Crystal	Symmetry	Theory	Remark	Result
Fe1 Mn2 Ni3 Pd2	P2/m	r2SCAN meta-GGA	not the ground state	cell volume V 103.8 Å³; number of formula units Z 1
Ni1 Pd1 Pt2 S8	C2/m	rev-vdW-DF2	-	unit cell volume (Z = 2) 458.0 Å³
BaSb2	P6/mmm	DFT (PBE)	-	unit cell volume 109.9 Å³; number of atoms in the cell 3
FeSi-type AuBe	-	DFT (PBEsol)	-	cell volume V (Z = 4) 101.1 Å³
Ca1 O8 S2 Sr1	Amm2	r2SCAN+rVV10	-	conventional cell volume 322.3 Å³; number of formula units Z 2
Bi4 Cl3 I1 S4	P3m1	HSE06+D3(BJ)	-	cell volume 338.0 Å³; number of formula units Z 1
Ag3 Te1	P6₃/mmc	DFT (PBEsol)	-	volume of the unit cell (8 atoms) 156.0 Å³
N2 Zn1 Zr1	I4₁/amd	r2SCAN meta-GGA	-	unit-cell volume (16 atoms) 185.6 Å³; volume per atom 11.60 Å³
TaNbAu3	Cmcm	HSE06 hybrid DFT	-	conventional cell volume (20 atoms) 347.0 Å³
Ge1 Ni1 Pd3 Si3	Pm	r2SCAN meta-GGA	-	volume of the conventional unit cell (Z = 1) 115.5 Å³
Al7 Ni1 Ti2	I4/mmm	r2SCAN meta-GGA	-	volume of the unit cell (40 atoms) 592.8 Å³
Au1 Si1 Th1	P6̄m2	r2SCAN meta-GGA	-	unit cell volume (3 atoms) 66.78 Å³